Simulation summary

Compound; Symmetry; Case; Theory; Remark; Formation energy [eV/atom]
Ga₂GeSe; I4̄2d; -; optB86b-vdW; -; -0.28
La₂SeH₄; R3̄m; -; DFT (PBEsol); -; -1.04
CaCuAuSn₂; P2/c; -; hybrid DFT (HSE06); doubtful: it includes the strain energy of another functional's geometry; -0.41
Sc3YAlN5; I4mm; -; PET-MAD-S 1.6 (machine-learned potential); -; -1.90
PdCuSn; I4/mmm; -; DFT (r2SCAN); -; -0.24
ErNiP; P6₃/mmc; -; DFT (r2SCAN); -; -1.35
Li2Co3O6; Cc; -; r2SCAN+U; -; -1.47
LiCaBr₃; R3c; -; SevenNet-0 (machine-learned potential); -; -1.94
SrRuIrGa₂; I4̄m2; -; DFT (r2SCAN); -; -0.45
Sr₄Zr₃PbO₁₂; P1̄; -; SevenNet-0 (machine-learned potential); -; -2.89
InScAl₂Sb₄; I4̄; -; DFT (LDA); doubtful: it includes the strain energy of another functional's geometry; -0.19
In3Te2; P-3m1; no spin; r2SCAN+rVV10; -; -0.30
Pd₂Be₃B; P6₃/mmc; -; DFT (r2SCAN); -; -0.24
MgAlB₄; P6/mmm; -; DFT (LDA); doubtful: it includes the strain energy of another functional's geometry; -0.17
Ca3AgMg2; P4/mmm; -; DFT (r2SCAN); -; -0.14
Fe₃CoAl₄; Cmmm; -; DFT (r2SCAN); -; -0.28
Sr4In2C; I41/amd; -; MACE-MPA-0 (machine-learned potential); -; -0.09
Rb₂Ag₂BaCl₆; C2/m; -; r2SCAN+rVV10; -; -1.81
Nb₂O₂(Se₂O₅)(SeO₃)₂; Pc; -; hybrid DFT (HSE06); -; -1.44
VWCr₂; P3̄m1; -; DFT (r2SCAN); -; -0.03
Cu₂AgAu; Cm; -; DFT (r2SCAN); -; 0.02
Pb₂SnSiAs₄; I4̄2m; -; DFT (LDA); doubtful: it includes the strain energy of another functional's geometry; 0.21
Sc₆Co₅Pd; Cmmm; -; DFT (r2SCAN); -; -0.41
LaAu₅; F4̄3m; -; OFR2; -; -0.52